First-principles data

Y2Au2GeSi (space group P3m1, #156) was studied in DFT-r2SCAN, where its average Bader volume of Y equals 15.3 Å^3, its average Bader volume of Au equals 26.3 Å^3, its average Bader volume of Ge equals 21.2 Å^3 and its average Bader volume of Si equals 20.1 Å^3. Within r2SCAN with HSE06's shift, a-Ge-S-Sb (30 at.% S and 22 at.% Sb, balance Ge) (remark: a learned potential made the glass; this method failed a lab check: Tauc gap, between like materials) is found to have a calculated E_Tauc of 0.357 eV. Within DFT-r2SCAN, Pr9Ga4 (space group I4/m, #87) is found to have a modulus of elasticity in shear of 21.6 GPa, a modulus of elasticity of 55.7 GPa, a Poisson's ratio (μ) of 0.29, a density ρ of 6.60 g/cm³, a K of 44.3 GPa and an AU of 0.56. Ag9Zn (space group Pmmm, #47) was studied in DFT (LDA), where its calculated band gap equals 0.0 eV. C14H20AgF12N2O2 (space group P2/c) was studied in LDA+U, where its average volume per atom equals 9 Å^3/atom. Tl3AgTe2 (space group P21/c) was studied in r2SCAN+rVV10, where its B/G ratio equals 2.87, its speed of longitudinal sound waves equals 2.22 km/s, its vt equals 1.08 km/s, its Debye-averaged speed of sound equals 1.22 km/s, its Debye characteristic temperature equals 116 K and its theoretical minimum κL equals 0.25 W/(m·K). F on O's site in Ba2NdSbO6 (space group R-3) was studied in DFT-HSE06 (remark: 4f levels left out), where its transition level (1+/1-) above Ev equals 4.10 eV and its transition level (1+/1-) below Ec equals 1.62 eV. MgPd2Ag (space group Fm-3m, #225) was studied in MACE-MPA-0 (machine-learned potential), where its modulus of rigidity (Hill average) equals 19.37 GPa, its VRH-averaged elastic modulus E equals 54.64 GPa, its ΔE (vs. P4/mmm phase) equals 30.33 meV atom⁻¹ and its ν_VRH equals 0.410. Within r2SCAN+rVV10, Gd2SnI2 (space group P-3m1, #164) is found to have a maximum integrated spin magnetization within an atomic sphere of 7.10 μB. KCs3I4 (space group Cmmm, #65) was studied in CAM-B3LYP, where its calculated minimum direct band gap equals 7.558 eV. Within r2SCAN with HSE06 band edges, an arsenic self-interstitial in orthorhombic BaZn2As2 (in the growth that favours it most) is found to have a defect formation enthalpy with the Fermi energy at midgap of 2.35 eV. Within r2SCAN+rVV10, C4H16Ga2MnN4S4 (space group C2/c, #15) is found to have an average electron effective mass of 7.50 m_e. Sn3Ge3Si2 (space group R3m, #160) was studied in DFT-PBEsol, where its average volume per atom equals 26 Å^3/atom. Within DFT-r2SCAN, LuY5S6 (space group C2/m, #12) is found to have a calculated band gap of 0.0 eV. Zr3TlC2S2 (space group R-3m, #166) was studied in DFT-r2SCAN, where its B0 equals 95 GPa. Within r2SCAN+rVV10, AsTe (space group P-1, #2) is found to have a B0 of 18 GPa. Within DFT-r2SCAN, ScZnSi (space group P6_3/mmc, #194) is found to have an average partial charge on scandium by Bader partitioning of 1.53 e, an average partial charge on zinc by Bader partitioning of -0.45 e and an average partial charge on silicon by Bader partitioning of -1.09 e. Within DFT-r2SCAN, Na3Ca2TaO6 (space group Fddd, #70) is found to have a mean vibrational wavenumber of the Na sublattice of 203 cm⁻¹, a mean vibrational wavenumber of the Ca sublattice of 256 cm⁻¹, a mean vibrational wavenumber of the Ta sublattice of 174 cm⁻¹ and a mean vibrational wavenumber of the O sublattice of 413 cm⁻¹. Within r2SCAN+rVV10, C6H12CaO14P2 (space group P-1, #2) is found to have an elastic constant C11 of 32.9 GPa, an elastic constant C12 of 15.5 GPa, an elastic constant C13 of 19.4 GPa, an elastic constant C22 of 56.0 GPa, an elastic constant C23 of 13.0 GPa and an elastic constant C33 of 25.0 GPa. Rb4Sr2ZrNbO7N (space group P1, #1) was studied in an estimate of Ce³⁺'s light (r2SCAN+U ΔSCF and a learned potential's force constants, scaled to measurement), where its estimated Eem (Ce³⁺, 5d→4f) equals 1.67 eV. Within r2SCAN+U, BeMn3O4 (space group I-42m) is found to have an average volume per atom of 11 Å^3/atom. P63/mmc MoSe2(0001) on R-3m MgAl2Se4(0001) was studied in r2SCAN+rVV10 with HSE06 band edges, where its VBO (film − the substrate) equals 0.02 eV and its CBO (film − the substrate) equals -0.53 eV. Within r2SCAN+U, a chemically disordered alloy of Ca2Ni0.5Co0.5WO6 (space group P2_1/c, #14) is found to have an alloy formation energy relative to the end members of 0.2 meV atom⁻¹, a regular-solution interaction parameter of 0.008 eV per shared site, a density ρ of 6.01 g/cm³ and an excess volume relative to Vegard's law of 0.0 %. SrGaO(BO3) (space group Pccn, #56) was studied in DFT-r2SCAN, where its average partial charge on strontium by Bader partitioning equals 1.67 e, its average partial charge on gallium by Bader partitioning equals 1.93 e, its average partial charge on boron by Bader partitioning equals 2.41 e and its average partial charge on oxygen by Bader partitioning equals -1.50 e.